[r2SCAN meta-GGA] Zr3C2H in P-3m1: unit cell volume = 77.88 Å³, number of atoms in the cell = 6
[r2SCAN meta-GGA] MgAgAs-type ScAuSn: unit cell volume = 270.1 Å³, number of atoms in the cell = 12